Calculated properties

Formula  Symmetry  Functional  Density of states at the Fermi level [per eV per atom]
tetragonal Y₂FeAlC  P4/mmm  r2SCAN  0.44
monoclinic Ba₆Se₃SBr₂  C2/m  r2SCAN+rVV10  0.33
VAlGe  Fdd2  r2SCAN  0.29
hexagonal Mg₄Ir₂SnGe  P-6m2  r2SCAN  0.33
orthorhombic Zr₇As₂P₂  Imm2  r2SCAN  0.47
tetragonal DyZrSb  I4/mmm  r2SCAN+rVV10  0.90
orthorhombic MnCoSi  Pnma  r2SCAN  0.22
monoclinic Ba₈In₂Ga  C2/m  r2SCAN  0.53
tetragonal Cu₄Au₅Ge  P4/mmm  r2SCAN  0.29
tetragonal Y₄Bi₃Te  I4/mmm  r2SCAN+rVV10  0.25
tetragonal Ru₂ZnSi₂  P4/mbm  r2SCAN  0.36
orthorhombic MnRu₆Si₅  Cmmm  r2SCAN  0.24
orthorhombic La₂Pt₂In  Cmmm  r2SCAN  0.60
orthorhombic ZrTaCo  Fddd  r2SCAN  0.75
monoclinic Sc₄As₂SeS  P2/m  r2SCAN  0.40
tetragonal BaCu₂Ge₂  I4/mmm  r2SCAN  0.37